[r2SCAN+rVV10] Rb2Na2SI2 in I4/mmm, tetragonal: quadrupole coupling size (Na) = 8.54 MHz, highest NQR line (Na) = 4.27 MHz, field gradient Vzz (S) = -2.27 ×10²¹ V/m², field gradient's asymmetry (S) = 0.00, quadrupole coupling size (S) = 3.80 MHz, highest NQR line (S) = 1.90 MHz
[r2SCAN+U] Sr3Fe2MoO9 in C2/m, monoclinic: electron mass (along c) = 0.63 m_e, electron mass (normal to the bc plane) = 24 m_e
[r²SCAN] TaBS in P-3m1, trigonal: shear modulus = 37 GPa, Young's modulus = 91 GPa
[r²SCAN] VPt on an AlGaAs2 (001) substrate: interface energy = 0.86 J/m²